{"compound": "monoclinic LiAg2ScF6", "space_group": "P21/c, monoclinic", "method": "r2SCAN", "splitting of the top two valence bands [eV]": 0.00}